Calculations on SrVP2O8 (C2/m) with r²SCAN+D3(BJ)-ATM yield a formation energy per atom of -2.8 eV/atom. With r2SCAN, we obtain for LiNiAl4As2 (R-3m) a shear modulus of 38 GPa and a tensile modulus of 94 GPa.